Computed values

Compound & Symmetry & Functional & Result \\
\hline
trigonal ordered Mg0.25Cd0.25Zn0.5O & No. 156 & PET-OMAD-S (machine-learned potential) & unit-cell volume 102.7 Å³; number of atoms in the cell 8 \\
monoclinic BiAs3S6 & No. 11 & rVV10 & unit-cell volume (20 atoms) 469.3 Å³ \\
monoclinic intermetallic MnSnNi10 & No. 12 & r²SCAN & unit-cell volume 274.9 Å³; number of atoms in the cell 24 \\
orthorhombic RbSnI3 (rubidium tin iodide) & No. 62 & r²SCAN & unit-cell volume (Z = 4) 897.2 Å³; volume per atom 44.86 Å³ \\
HfFeIrGa & F-43m & r²SCAN & unit-cell volume (16 atoms) 232.5 Å³ \\
hexagonal ThPtGe (thorium platinum germanide) & No. 194 & r²SCAN & unit-cell volume 262.1 Å³; number of formula units Z 4; volume per atom 21.84 Å³ \\
hexagonal ordered Si0.5Sn0.5 & No. 186 & r²SCAN & unit-cell volume (4 atoms) 108.7 Å³ \\
tetragonal In3N2Sb & No. 119 & GGA-PBEsol & unit-cell volume 248.6 Å³; number of formula units Z 2 \\